Simulation summary

HSE06 gives Ga5InN3As3 [P3m1] a density of states within about 0.4 eV of the Fermi energy of 0.088 states/eV per atom.

r2SCAN predicts that Cu11Sr3 [Immm] has an unscreened Drude plasma energy of 4.57 eV, a lowest principal unscreened plasma frequency of 3.25 eV, a lowest plasmon energy of 7.16 eV, a localized surface plasmon resonance quality factor −ε_1/ε_2 at 633 nm of 0.76, a solar absorptance of an opaque sample of 33 % and a daylight transmission at 10 nm thickness of 38 %.

r2SCAN gives antiperovskite La3InN [Pm-3m] a calculated energy band gap of 0.0 eV.

r2SCAN gives Nb5ZrC6 [C2/m] a nearest-neighbour Nb–C distance of 2.23 angstrom and a nearest-neighbour Zr–C distance of 2.28 angstrom.

r2SCAN+rVV10 predicts that AgCsSb2Cl8 [P-1] has a Cs 5p orbital occupancy per atom of 6.0, a mean energy of the filled cesium 5p states measured from the valence band edge of -6.86 eV, an Ag 4d orbital occupancy per atom of 9.9, a mean energy of the filled silver 4d states measured from the valence band edge of -1.72 eV, a Sb 5s orbital occupancy per atom of 1.9 and a mean energy of the filled antimony 5s states measured from the valence band edge of -7.81 eV.

r2SCAN+rVV10 shifted to the HSE06 gap gives C15H17N3O4S [P2_1] a n (E ∥ b, λ = 589 nm) of 1.63, a refractive index at 589 nm approximately along c* of 1.78 and a 589 nm refractive index along an indicatrix axis inclined at 7° to a of 1.90.

HSE06 predicts that VCuAgSO3 [P1] has a density of states within about 0.2 eV of the Fermi energy of 0.162 states/eV per atom.

r2SCAN+rVV10 predicts that Pb2Sn3Se6 [C2/m] has an EFG V_zz (Pb) of 8.24 ×10²¹ V/m² and an EFG asymmetry (Pb) of 0.10.

r2SCAN+rVV10 predicts that CdK6Te4 [P6_3mc] has an electron density-of-states effective mass of 0.31 m_0, an effective DOS N_c (T = 300 K) of 4.4e+18 per cm³, an E_CB2 − E_CB1 of 0.94 eV, a hole eff. mass of 1.1 m_0, a m*_DOS,h of 1.5 m_0 and a hole effective density of states (Nv) at 300 K of 4.5e+19 per cm³.

PET-OMat-S (machine-learned potential) gives WTa2N3 [P-6] a wavenumber of the lowest-lying optical phonon at the Brillouin zone centre (negative if imaginary) of 146.7 cm-1.

r2SCAN+U predicts that Gd3Fe5O12 [Ia-3d] has a Gd local moment of 6.88 μ_B and an O local moment of -0.08 μ_B.

r2SCAN gives InSrTlF6 [Imma] an energy above the convex hull of 83 meV/atom, a cohesive energy per atom of 4.33 eV/atom, a mass per unit volume of 5.35 g/cm3 and an energy of formation including the spin-orbit interaction of -3.018 eV/atom.